DFT results

SrRhBi2 (space group Immm, #71) | Meep, on r2SCAN+rVV10 | dense L/S contrast of the mask 93.9 % | mask ΔBF between two pitches 10.3 nm
ScReB4 (space group Pbam, #55) | Meep, on r2SCAN | dense L/S contrast of the mask 97.6 % | mask ΔBF between two pitches 5.6 nm